Simulation summary

hexagonal MgSb2Sc6 (space group P-62m, no. 189) / r²SCAN / unit cell volume: 212.9 Å³ / number of atoms in the cell: 9
cubic BiSb3Y4 (space group Pm-3m, no. 221) / GGA-PBEsol / conventional cell volume (8 atoms): 231.5 Å³
Sc6As3TeSe2 (space group C2/m) / HSE / cell volume: 507.6 Å³ / number of atoms in the cell: 24
cubic GaP / DFT-LDA / unit-cell volume: 157.2 Å³ / number of formula units Z: 4
tetragonal Ba2O6PbZr (space group I4/m, no. 87) / GGA-PBEsol / unit-cell volume (Z = 2): 300.2 Å³
Heusler Au2InPr / GGA-PBEsol / cell volume: 343.2 Å³ / number of atoms in the cell: 16
MgZnCd5Te7 (space group Cm) / PET-OMAD-S (machine-learned potential) / unit-cell volume: 928.2 Å³ / number of atoms in the cell: 28
Tl2CuNbTe4 (space group C2) / r2SCAN+rVV10 / unit cell volume (16 atoms): 512.3 Å³
CoNiSi4 (space group P4/nmm) / GFN1-xTB (tight binding) / volume of the unit cell: 171.5 Å³ / number of formula units Z: 2 / volume per atom: 14.29 Å³
monoclinic Mn8Nb3Sc (space group Cm, no. 8) / r²SCAN / unit cell volume (24 atoms): 362.4 Å³
trigonal As2Li2RbSc (space group P-3m1, no. 164) / SG4 / cell volume (6 atoms): 131.9 Å³
orthorhombic AgS4SnY (space group Imma, no. 74) / r²SCAN / cell volume V: 670.0 Å³ / number of formula units Z: 4
NaV2O4 (space group C2/c) / HSE06+D3 / unit cell volume: 314.2 Å³ / number of formula units Z: 4 / volume per atom: 11.22 Å³
zinc-blende ZnS (space group F-43m) / HSE / unit cell volume: 159.7 Å³ / number of atoms in the cell: 8
cubic OSc3Zn3 (space group Fd-3m, no. 227) / r²SCAN / unit-cell volume: 1709 Å³ / number of formula units Z: 16 / volume per atom: 15.26 Å³
rhombohedral B2InO6Sr (space group R-3, no. 148) / r²SCAN / conventional cell volume (hexagonal axes): 375.6 Å³ / number of atoms in the cell: 30 / volume per atom: 12.52 Å³
CsCo5S4 (space group C2/m) / r²SCAN / unit cell volume (Z = 4): 694.8 Å³
monoclinic GeS4Tl5 (space group C2/m, no. 12) / vdW-DF3-opt2 / unit cell volume: 1201 Å³ / number of formula units Z: 4
rhombohedral C5Ti3VW (space group R3m, no. 160) / PET-OMat-S (machine-learned potential) / unit cell volume (hexagonal axes, Z = 3): 299.9 Å³
trigonal Cl12P2S2 (space group P3m1, no. 156) / r2SCAN+D4 / volume of the unit cell (16 atoms): 506.9 Å³
trigonal CdHgTe2 (space group P3m1, no. 156) / GGA-PBE / volume of the unit cell: 145.4 Å³ / number of atoms in the cell: 4
cubic Rh (space group Fm-3m, no. 225) / HSEsol / unit cell volume: 52.68 Å³ / number of atoms in the cell: 4
LuAu2In (space group Fm-3m) / r²SCAN / volume of the conventional unit cell: 323.2 Å³ / number of formula units Z: 4
orthorhombic O8Ti3Zr (space group C222, no. 21) / GGA-PBEsol / volume of the conventional unit cell: 290.3 Å³ / number of atoms in the cell: 24 / volume per atom: 12.10 Å³
tetragonal CaHg3La2 (space group P4/mmm, no. 123) / GGA-PBEsol / cell volume V: 165.3 Å³ / number of formula units Z: 1
Ge7Si (space group P-43m) / GFN1-xTB (tight binding) / volume of the unit cell: 192.2 Å³ / number of formula units Z: 1
cubic AuO2 (space group Fm-3m, no. 225) / MACE-MPA-0 (machine-learned potential) / volume of the conventional unit cell (12 atoms): 128.3 Å³
cubic Pb2Si (space group Fm-3m, no. 225) / GGA-PBE / conventional cell volume (12 atoms): 367.1 Å³ / volume per atom: 30.59 Å³
monoclinic C6PbSi5 (space group Cm, no. 8) / GFN1-xTB (tight binding) / cell volume (Z = 2): 289.5 Å³
KBaPrTeS2 (space group Cmcm) / r2SCAN+rVV10 / unit cell volume: 768.2 Å³ / number of formula units Z: 4
monoclinic N4SiSn2 (space group P21/m, no. 11) / GGA-PBEsol / unit cell volume (14 atoms): 201.7 Å³
orthorhombic GeHf3N (space group Cmcm, no. 63) / r²SCAN / unit cell volume (20 atoms): 322.4 Å³